DFT results

Crystal, Symmetry, Functional, μ_Np [μB]
monoclinic CsTl2NpBr6, P2_1/c, r2SCAN+U, 3.78